Calculated properties

Calculations on Y₂RuO₆ (P2/c, No. 13) with r2SCAN meta-GGA yield a volume of the unit cell (36 atoms) of 443.2 Å³.
With MACE-MPA-0 (machine-learned potential), we obtain for YOs₂GeAs (I4mm, No. 107) a volume of the unit cell of 179.2 Å³ and a number of atoms in the cell of 10.
With GGA-PBEsol, we obtain for PdVGeSi (Pm) a volume of the conventional unit cell (8 atoms) of 116.4 Å³.
Calculations on copper gallium selenide (Cm, No. 8) with PET-OMAD-S (machine-learned potential) yield a volume of the conventional unit cell (8 atoms) of 173.3 Å³.
Calculations on TiMo₂B₆ (R-3m, No. 166) with PET-OMAD-S (machine-learned potential) yield a cell volume (hexagonal axes) of 230.6 Å³ and a number of atoms in the cell of 27.
Calculations on BaAg₂GeSSe₃ (Cm, No. 8) with r2SCAN-L yield a unit cell volume of 418.7 Å³ and a number of atoms in the cell of 16.
With GGA-PBEsol, we obtain for Ge3Si3N8 (R3) a unit-cell volume (hexagonal axes, 42 atoms) of 437.9 Å³.
With MACE-MPA-0 (machine-learned potential), we obtain for CoNiTi₂O₆ (R3, No. 146) a unit cell volume (hexagonal axes) of 316.7 Å³, a number of atoms in the cell of 30 and a volume per atom of 10.56 Å³.
With r2SCAN+U, we obtain for K₂FeO₃ (C2/c, No. 15) a unit cell volume of 366.5 Å³ and a number of atoms in the cell of 24.
With r2SCAN+D4, we obtain for PSF3 (R3m) a unit cell volume (hexagonal axes) of 328.5 Å³ and a number of formula units Z of 3.
With PET-MAD-S 1.6 (machine-learned potential), we obtain for ordered ScTe₀.₇₅Se₀.₂₅ (Cmmm, No. 65) a cell volume V (16 atoms) of 385.8 Å³ and a volume per atom of 24.11 Å³.
Calculations on V₂TiMoSi₄ (Pmm2, No. 25) with TPSS yield a unit cell volume (8 atoms) of 110.0 Å³.
With r2SCAN meta-GGA, we obtain for C11b FeAl₂ a volume of the unit cell (6 atoms) of 75.90 Å³ and a volume per atom of 12.65 Å³.
Calculations on NbTaC (P3m1, No. 156) with GGA-PBE yield a unit-cell volume of 42.21 Å³ and a number of atoms in the cell of 3.
Calculations on FeIr3 (R-3m) with GGA-PBEsol yield a unit-cell volume (hexagonal axes) of 157.9 Å³, a number of atoms in the cell of 12 and a volume per atom of 13.15 Å³.
With r2SCAN meta-GGA, we obtain for BaHgGe2Se6 (P1) a unit cell volume (10 atoms) of 286.8 Å³ and a volume per atom of 28.68 Å³.
With r2SCAN meta-GGA, we obtain for CuRuO₂ (R-3m, No. 166) a cell volume V (hexagonal axes) of 134.8 Å³ and a number of atoms in the cell of 12.
Calculations on Ca₂SbI (R-3m, No. 166) with r2SCAN+rVV10 yield a cell volume V (hexagonal axes, 12 atoms) of 409.9 Å³.
With PBE+D3(BJ), we obtain for Tl₂Al₂SSe₃ (P3m1, No. 156) a volume of the conventional unit cell (8 atoms) of 213.5 Å³ and a volume per atom of 26.69 Å³.
With MACE-MPA-0 (machine-learned potential), we obtain for YTaO4 (Pbcn) a unit cell volume of 314.1 Å³ and a number of formula units Z of 4.
Calculations on Ag₂ZrS₃ (Cc, No. 9) with r2SCAN meta-GGA yield a cell volume V of 482.9 Å³, a number of formula units Z of 4 and a volume per atom of 20.12 Å³.
With r2SCAN meta-GGA, we obtain for Ho₄BS₃ (Cmmm, No. 65) a conventional cell volume (16 atoms) of 326.1 Å³.
With GGA-PBEsol, we obtain for BaNiZnBr₆ (P312, No. 149) a unit cell volume (9 atoms) of 264.6 Å³.
With r2SCAN meta-GGA, we obtain for LaMg₂Si₂ (P4/mmm, No. 123) a cell volume (Z = 1) of 108.6 Å³ and a volume per atom of 21.72 Å³.